Calculated properties

When GeSiO$_4$ (#17) is calculated with DFT (r2SCAN), the unit cell volume is 183.2 Å³, the number of formula units Z is 2 and the volume per atom is 15.27 Å³.
We ran r²SCAN+rVV10 on Zn3In2S6 (P3m1) and found that its conventional cell volume (Z = 1) is 234.2 Å³.
When In$_6$N$_2$P$_3$As (#156) is calculated with r²SCAN+SOC, the volume of the conventional unit cell is 270.7 Å³ and the number of formula units Z is 1.
We ran DFT (r2SCAN) on La$_5$Pb$_3$I (#193) and found that its cell volume V is 607.1 Å³, its number of formula units Z is 2 and its volume per atom is 33.73 Å³.